{"compound": "2D heterostructure MoSTe/MoTe₂", "method": "r2SCAN+rVV10 with HSE06 band edges", "remark": "this method failed a lab check: barrier for holes", "valence-band offset (MoTe₂ minus MoSTe) [eV]": -0.291}
{"compound": "C₂H₅AgN₂O₅", "space_group": "P2₁, #4", "method": "r2SCAN + spin-orbit coupling", "VB spin splitting [meV]": 0.00, "spin-orbit-induced spin splitting in the conduction band [meV]": 0.00}
{"compound": "AlScY₂C", "space_group": "P4/mmm, #123", "method": "r2SCAN", "shear modulus [GPa]": 74.1, "elastic modulus [GPa]": 174, "Poisson ratio": 0.18, "crystallographic density Dx [g/cm³]": 4.02, "bulk modulus (K) [GPa]": 89.8, "universal elastic anisotropy index": 0.06}
{"compound": "Ti2CoAl5", "space_group": "P4/mmm", "system": "at 3 GPa", "method": "PBEsol+DMFT", "largest paramagnetic-state d-shell local moment at long times [μ_B]": 0.459, "instantaneous d-shell moment (maximum over sites) [μ_B]": 1.647, "quasiparticle mass enhancement 1/Z": 1.424}
{"compound": "Ag₄Ni₂La₃", "space_group": "C2/m, #12", "method": "r2SCAN", "ε′(633 nm)": -4.7, "imaginary part of the dielectric function at 633 nm": 16}
{"compound": "Cs8CuAu8I16Br7", "space_group": "P1", "method": "r2SCAN+rVV10", "incompressibility [GPa]": 15}
{"compound": "USrRbBr₆", "space_group": "P3̄1c, #163", "method": "HSE06", "max abs(m) in U atomic spheres [μ_B]": 2.79}
{"compound": "Cu₂Rh₂La₃Si₄", "space_group": "Immm, #71", "method": "r2SCAN", "absorption cross section per unit volume of a small sphere in water from 400 to 700 nm [μm²/μm³]": 18, "absorption cross section per unit volume of a small sphere in water from 700 to 1350 nm [μm²/μm³]": 6.4}
{"compound": "β-ErLiO₂", "system": "conduction-band electrons", "method": "HSE06", "largest ratio of power factor to scattering time at room temperature [×10¹⁰ W/(m K² s)]": 2.8, "largest ratio of power factor to scattering time at 600 K [×10¹⁰ W/(m K² s)]": 7.8, "largest ratio of power factor to scattering time at 900 K [×10¹⁰ W/(m K² s)]": 14}
{"compound": "AlGaTe₃", "space_group": "Cc, #9", "system": "native tellurium interstitial, Δμ at the growth limit of lowest defect ΔHf", "method": "r2SCAN+rVV10 with HSE06 band edges", "formation energy E_f of the defect with charge +2 for a Fermi level at the top of the valence band [eV]": 1.26, "formation energy E_f of the defect with charge +1 for a Fermi level at the top of the valence band [eV]": 1.36, "formation energy E_f of the defect with charge 0 for a Fermi level at the top of the valence band [eV]": 1.69, "formation energy E_f of the defect with charge -1 for a Fermi level at the top of the valence band [eV]": 3.25, "formation energy E_f of the defect with charge -2 for a Fermi level at the top of the valence band [eV]": 4.83}
{"compound": "B2 NiMn", "space_group": "Pm-3m", "system": "+3% uniaxial strain along [111]", "method": "MACE-MPA-0 (machine-learned potential)", "remark": "without LO-TO splitting", "highest optical phonon frequency at Γ [cm⁻¹]": 227}
{"compound": "AuLaSrSe₃", "space_group": "Pnma, #62", "method": "r2SCAN+rVV10", "energy above hull (E_hull) [meV atom⁻¹]": 68, "cohesive energy of the solid [eV/atom]": 4.76, "crystallographic density Dx [g/cm³]": 6.80, "ΔEf with SOC [eV/atom]": -1.746}
{"compound": "CeBaO₃", "space_group": "Pnma, #62", "method": "HSE06", "computed minimum direct band gap [eV]": 4.13, "experimental value": "band gap = 3.2 eV (perovskite)"}
{"compound": "In₂ZnSe₃S", "space_group": "P1, #1", "system": "T = 600 K", "method": "r2SCAN+rVV10", "phonon frequency below which 50% of the heat is carried for a grain size of 100 nm [cm⁻¹]": 39, "phonon frequency below which 90% of the heat is carried for a grain size of 100 nm [cm⁻¹]": 73}
{"compound": "ordered Ga₀.₆In₀.₄Bi", "space_group": "I4̄m2, #119", "system": "(100) in-plane biaxial strain of +2.4%, no out-of-plane cell relaxation", "method": "optB88-vdW", "average DOS within approximately ±0.2 eV of the Fermi level [states/eV per atom]": 0.168}
{"compound": "Zn₂CuZr₃", "space_group": "P4/mmm, #123", "method": "PBEsol", "remark": "without LO-TO splitting", "highest optical phonon frequency at Γ [cm⁻¹]": 194}
{"compound": "Al₄In₂As₅P", "space_group": "P3m1, #156", "method": "evGW0@r2SCAN", "computed smallest direct gap [eV]": 1.932}
{"compound": "AgAs₂O₆", "space_group": "C2/c, #15", "method": "r2SCAN", "effective electron mass at 2° to the a direction [m_e]": 3.4, "effective electron mass in the b direction [m_e]": 4.4, "electron effective mass at 2° from c* [m_e]": 7.0}
{"compound": "ZnCdHg6Te8", "space_group": "Pm", "method": "r2SCAN", "volume [Å³ per atom]": 34.6}
{"compound": "Cu₃Au₅", "space_group": "I4mm, #107", "system": "P = 8 GPa", "method": "HSE06", "volume [Å³ per atom]": 14.8}
{"compound": "P2₁/m MoTe₂(001) grown on Fm3̄m Cs₂ZrCl₆(111)", "method": "r2SCAN+rVV10", "shortest distance across the interface [Å]": 3.75, "dipole potential step across the interface [eV]": 0.215}
{"compound": "OsCe₃", "space_group": "Pnma, #62", "method": "r2SCAN", "spin contribution to the total magnetic moment with SOC [μB per formula unit]": 3.45}
{"compound": "ScFe2", "space_group": "Fd-3m", "system": "(100) surface, ending in half a plane of Fe over Sc", "method": "r2SCAN", "isotropic part of the surface stress tensor (positive for tension) [N/m]": 1.1}
{"compound": "Pb₃CuZr₅", "space_group": "P6₃/mcm, #193", "method": "r2SCAN", "crystallographic density Dx [g/cm³]": 9.64, "E_hull (compound itself excluded from the hull) [meV atom⁻¹]": -43, "cohesive energy of the solid [eV/atom]": 4.93, "total DOS at the Fermi energy [per eV per atom]": 0.68}